## YRh5SnP2 (P4/mmm)
r2SCAN meta-GGA results
Vzz(Y): -8.65 ×10²¹ V/m²
asymmetry parameter of the electric field gradient at Y: 0.00
Vzz(Sn): 0.52 ×10²¹ V/m²
asymmetry parameter of the electric field gradient at Sn: 0.00
Vzz(P): 5.01 ×10²¹ V/m²
asymmetry parameter of the electric field gradient at P: 0.00

## β-K2CO3 (C2/c)
r2SCAN meta-GGA results
Vzz(C): 3.11 ×10²¹ V/m²
asymmetry parameter of the electric field gradient at C: 0.01